r²SCAN+SOC gives AsTeSe in C2/m a spin splitting ΔE_VB of 0.00 meV, a VB spin-splitting coefficient α of 0.00 eV Å, a conduction-band spin splitting of 0.00 meV and a conduction-band spin-splitting coefficient α of 0.00 eV Å. r²SCAN+SOC gives RbY3F10 in P63mc a spin splitting ΔE_VB of 0.00 meV and a conduction-band spin splitting of 0.00 meV.